r2SCAN + SOC run on CrAl3Mg2S8 (R-3m) finished: magnetic anisotropy constant = -0.014 MJ/m³, magnetic anisotropy energy = -0.022 meV per magnetic atom
r2SCAN + SOC run on IrCo4Fe3 (P4/mmm) finished: magnetic anisotropy constant = 3.18 MJ/m³, magnetic anisotropy energy = 0.27 meV per magnetic atom, magnetic anisotropy field = 3.7 T, magnetic hardness parameter = 0.93, bound on the energy product = 914 kJ/m³, spin magnetisation = 2.14 T
r2SCAN + SOC run on RhCo2Cr (I-4m2) finished: magnetic anisotropy constant = -0.63 MJ/m³, magnetic anisotropy energy = -0.064 meV per magnetic atom, spin magnetisation = 0.23 T
r2SCAN + SOC run on SnV5 (Cmmm) finished: magnetic anisotropy constant = 0.055 MJ/m³, magnetic anisotropy energy = 0.010 meV per magnetic atom
r2SCAN + SOC run on CoBaTeO6 (C2) finished: magnetic anisotropy constant = 0.25 MJ/m³, magnetic anisotropy energy = 0.21 meV per magnetic atom
r2SCAN + SOC run on Ir4CrV3 (Cmmm) finished: magnetic anisotropy constant = 0.50 MJ/m³, magnetic anisotropy energy = 0.086 meV per magnetic atom
r2SCAN + SOC run on PtRh2Cr (I-4m2) finished: magnetic anisotropy constant = -3.86 MJ/m³, magnetic anisotropy energy = -1.3 meV per magnetic atom
r2SCAN + SOC run on LaMnCuGe2 (I-4m2) finished: magnetic anisotropy constant = -0.39 MJ/m³, magnetic anisotropy energy = -0.23 meV per magnetic atom, spin magnetisation = 0.49 T
r2SCAN + SOC run on tricobalt boride (Co3B) (Cmcm) finished: magnetic anisotropy constant = 0.99 MJ/m³, magnetic anisotropy energy = 0.076 meV per magnetic atom, magnetic anisotropy field = 1.8 T, magnetic hardness parameter = 0.81, bound on the energy product = 380 kJ/m³, spin magnetisation = 1.38 T; vs measured: Co3B (Fe3C type, Pnma): saturation moment per atom = 0.833 μB
r2SCAN + SOC run on RuFeCaSi2 (I-4m2) finished: magnetic anisotropy constant = 0.47 MJ/m³, magnetic anisotropy energy = 0.24 meV per magnetic atom, magnetic anisotropy field = 3.6 T, magnetic hardness parameter = 2.35, bound on the energy product = 21 kJ/m³, spin magnetisation = 0.33 T
r2SCAN + SOC run on BaPdPtO6 (P312) (remark: may be wrong, to judge by measurements) finished: magnetic anisotropy constant = -34.1 MJ/m³, magnetic anisotropy energy = -29 meV per magnetic atom
r2SCAN + SOC run on La2MnC4 (Ibam) finished: magnetic anisotropy constant = 0.23 MJ/m³, magnetic anisotropy energy = 0.15 meV per magnetic atom
r2SCAN + SOC run on PtNi2 (Pnma) finished: magnetic anisotropy constant = 1.50 MJ/m³, magnetic anisotropy energy = 0.17 meV per magnetic atom, magnetic anisotropy field = 5.8 T, magnetic hardness parameter = 2.11, bound on the energy product = 85 kJ/m³, spin magnetisation = 0.65 T
r2SCAN + SOC run on VBi (Pmma) finished: magnetic anisotropy constant = 1.34 MJ/m³, magnetic anisotropy energy = 0.38 meV per magnetic atom
r2SCAN + SOC run on Co15Mn2Sc2 (R-3m) finished: magnetic anisotropy constant = 0.82 MJ/m³, magnetic anisotropy energy = 0.071 meV per magnetic atom, magnetic anisotropy field = 1.3 T, magnetic hardness parameter = 0.65, bound on the energy product = 481 kJ/m³, spin magnetisation = 1.55 T
r2SCAN + SOC run on La2Mn2Ni15 (R-3m) finished: magnetic anisotropy constant = 0.45 MJ/m³, magnetic anisotropy energy = 0.041 meV per magnetic atom, magnetic anisotropy field = 1.6 T, magnetic hardness parameter = 1.08, bound on the energy product = 95 kJ/m³, spin magnetisation = 0.69 T
r2SCAN + SOC run on BiTi5 (Cmmm) finished: magnetic anisotropy constant = 0.12 MJ/m³, magnetic anisotropy energy = 0.082 meV per magnetic atom
r2SCAN + SOC run on Ir3Fe (Cmmm) finished: magnetic anisotropy constant = 2.81 MJ/m³, magnetic anisotropy energy = 0.97 meV per magnetic atom
r2SCAN + SOC run on CoMn5 (Cmmm) finished: magnetic anisotropy constant = 0.23 MJ/m³, magnetic anisotropy energy = 0.020 meV per magnetic atom
r2SCAN + SOC run on PtMn2Nb (P4/mmm) finished: magnetic anisotropy constant = -8.82 MJ/m³, magnetic anisotropy energy = -1.1 meV per magnetic atom, spin magnetisation = 0.96 T
r2SCAN + SOC run on MnHf2 (C2/m) finished: magnetic anisotropy constant = 2.53 MJ/m³, magnetic anisotropy energy = 0.94 meV per magnetic atom
r2SCAN + SOC run on Sr2CaF7 (C2/m) finished: magnetic anisotropy constant = 0.034 MJ/m³, magnetic anisotropy energy = 0.030 meV per magnetic atom, spin magnetisation = 0.08 T
r2SCAN + SOC run on FeZr2P (P21/m) finished: magnetic anisotropy constant = 0.56 MJ/m³, magnetic anisotropy energy = 0.24 meV per magnetic atom
r2SCAN + SOC run on Pt2RhNi7 (P-1) finished: magnetic anisotropy constant = 3.12 MJ/m³, magnetic anisotropy energy = 0.29 meV per magnetic atom, magnetic anisotropy field = 12 T, magnetic hardness parameter = 3.07, bound on the energy product = 83 kJ/m³, spin magnetisation = 0.65 T
r2SCAN + SOC run on diiron nitride (Fe2N) (P-1) finished: magnetic anisotropy constant = 0.91 MJ/m³, magnetic anisotropy energy = 0.087 meV per magnetic atom, magnetic anisotropy field = 1.9 T, magnetic hardness parameter = 0.90, bound on the energy product = 282 kJ/m³, spin magnetisation = 1.19 T; vs measured: Fe2N (ζ, Pbcn): saturation moment per atom = 0.033 μB (0 K)
r2SCAN + SOC run on CoCrSe2 (Pmm2) finished: magnetic anisotropy constant = 0.28 MJ/m³, magnetic anisotropy energy = 0.072 meV per magnetic atom
r2SCAN + SOC run on Ta4Mn3Co (Pmmm) finished: magnetic anisotropy constant = 0.31 MJ/m³, magnetic anisotropy energy = 0.22 meV per magnetic atom, spin magnetisation = 0.18 T
r2SCAN + SOC run on IrVTi2 (P4/mmm) finished: magnetic anisotropy constant = 0.62 MJ/m³, magnetic anisotropy energy = 0.23 meV per magnetic atom
r2SCAN + SOC run on Zn4Pd5Fe (P4/mmm) finished: magnetic anisotropy constant = -0.46 MJ/m³, magnetic anisotropy energy = -0.40 meV per magnetic atom, spin magnetisation = 0.31 T
r2SCAN + SOC run on V3TaSe8 (P-6m2) finished: magnetic anisotropy constant = -3.95 MJ/m³, magnetic anisotropy energy = -1.6 meV per magnetic atom, spin magnetisation = 0.08 T
r2SCAN + SOC run on CdMnO3 (R-3) finished: magnetic anisotropy constant = -0.064 MJ/m³, magnetic anisotropy energy = -0.022 meV per magnetic atom, spin magnetisation = 0.62 T
r2SCAN + SOC run on CoTi5As2 (I4/mcm) finished: magnetic anisotropy constant = -0.43 MJ/m³, magnetic anisotropy energy = -0.33 meV per magnetic atom, spin magnetisation = 0.17 T